| Compound | Symmetry | Method | Result |
|---|---|---|---|
| 1T-PtSe2 | P-3m1 | HSE06+D3 | volume of the conventional unit cell (3 atoms) 57.12 Å³ |
| cubic AuTi2S4 | Fd-3m | DFT-r2SCAN | volume of the conventional unit cell 1080 Å³; number of formula units Z 8 |